Crystal & Space group & Case & Functional & Remark & Result & measured \\
\hline
LaYMn4Ge4 & P4/mmm & - & DFT (r2SCAN) & - & hull distance 0.0 meV/atom; E_coh 4.27 eV per atom; DOS at EF 0.48 per eV per atom; γ_bare 11.4 mJ/(mol K²); mass per unit volume 6.49 g cm⁻³ & - \\
paraelectric tin hexathiohypodiphosphate (Sn2P2S6) & - & - & DFT (r2SCAN) & - & molar heat capacity at constant volume at 50 K 76 J/(mol K); molar heat capacity at constant volume at 100 K 135 J/(mol K); molar heat capacity at constant volume at 200 K 192 J/(mol K); molar heat capacity at constant volume at 298 K 217 J/(mol K); molar heat capacity at constant volume at 600 K 240 J/(mol K); molar heat capacity at constant volume at 1000 K 246 J/(mol K) & Sn2P2S6 (Pc): heat capacity 240 J/(mol K) (298 K) \\
GdK₃Si₂O₇ & P6₃/mcm & - & DFT (r2SCAN) & - & vib. entropy (50 K) 29 J/(mol K); vib. entropy (100 K) 98 J/(mol K); vib. entropy (200 K) 214 J/(mol K); vib. entropy (298 K) 304 J/(mol K); vib. entropy (600 K) 494 J/(mol K); vib. entropy (1000 K) 650 J/(mol K) & - \\
Ba2Al2Sn5 & P4/mmm & - & DFT (r2SCAN) & - & hull distance 133 meV/atom; E_coh 3.39 eV per atom; DOS at EF 0.45 per eV per atom; γ_bare 9.63 mJ/(mol K²); mass per unit volume 5.88 g cm⁻³; ΔEf with SOC -0.331 eV per atom & - \\
ZnSc₂ & Pnma & - & DFT (r2SCAN) & - & hull distance 0.0 meV/atom; E_coh 3.47 eV per atom; DOS at EF 0.37 per eV per atom; γ_bare 2.64 mJ/(mol K²); mass per unit volume 4.21 g cm⁻³ & - \\
Ga₂Pd₃Ba & P6/mmm & - & PBEsol+DMFT & - & electronic specific heat coefficient 3.222 mJ/(mol K²) & - \\
SnPtSb & P2₁/c & - & DFT (r2SCAN) & - & hull distance 0.0 meV/atom; E_coh 4.32 eV per atom; DOS at EF 0.32 per eV per atom; γ_bare 2.28 mJ/(mol K²); mass per unit volume 10.24 g cm⁻³; ΔEf with SOC -0.474 eV per atom & - \\
PtRhV₆ & Pm3̄ & - & DFT (r2SCAN) & - & hull distance 4 meV/atom; E_coh 5.32 eV per atom; DOS at EF 1.08 per eV per atom; γ_bare 20.32 mJ/(mol K²); mass per unit volume 9.26 g cm⁻³; ΔEf with SOC -0.431 eV per atom & - \\
TaVFe2P2 & Pmn21 & - & PBEsol+DMFT & - & electronic specific heat coefficient 6.726 mJ/(mol K²) & - \\
EuPd2Cu3 & P6/mmm & - & DFT (r2SCAN) & - & hull distance 28 meV/atom; E_coh 4.04 eV per atom; DOS at EF 0.79 per eV per atom; γ_bare 11.16 mJ/(mol K²); mass per unit volume 9.40 g cm⁻³ & - \\
VZr₂Te₆ & C2/m & nanosheet, 2L & PBEsol+DMFT & - & electronic specific heat coefficient 62.091 mJ/(mol K²) & - \\
InSc₂S & R3m & - & DFT (r2SCAN) & - & hull distance 55 meV/atom; E_coh 4.64 eV per atom; DOS at EF 0.46 per eV per atom; γ_bare 4.36 mJ/(mol K²); mass per unit volume 4.68 g cm⁻³ & - \\
C₅₃H₄₀Si₇ glass (1.927 g/cc) & - & - & r2SCAN+rVV10 & a learned potential made the glass & lattice vibrational entropy at 300 K 0.791 k_B per atom; E_ZPE 212 meV/atom & - \\
Ga₄ZnRh₃La₂ & P4̄m2 & - & DFT (r2SCAN) & - & hull distance 67 meV/atom; E_coh 4.46 eV per atom; DOS at EF 0.70 per eV per atom; γ_bare 16.6 mJ/(mol K²); mass per unit volume 8.12 g cm⁻³ & - \\
pyrochlore Mo₂Y₂O₇ & - & uniaxial strain ∥ [001]: +1.6% & PBEsol+DMFT & - & electronic specific heat coefficient 130.7 mJ/(mol K²) & - \\
ScNi₂B₂C (scandium nickel borocarbide) & I4/mmm & temperature: 300 & PET-MAD, anharmonic (SCPH), at 300 K, on a structure that the potential relaxed and DFT didn't & - & V(300 K) from SCPH with an ML potential 10.11 Å³ per atom; vibrational entropy at 300 K by SCPH in a learned potential 104.4 J/(mol K) & - \\